* spinel ZnAl2S4, at a temperature of 300 K: r²SCAN phonon frequency below which 50% of the heat is carried for a grain size of 100 nm 87 1/cm, phonon frequency below which 90% of the heat is carried for a grain size of 100 nm 236 1/cm